Q: What does GFN1-xTB (tight binding) give for hcp Ag (+1% (11-20) biaxial strain)?
A: The lowest zone-center optical phonon frequency (negative if imaginary) is 58.22 cm-1.

Q: What does HISS+SOC give for Ba2RuZnN in P4/mmm?
A: The lowest zone-center optical phonon frequency (negative if imaginary) is 26.52 cm-1.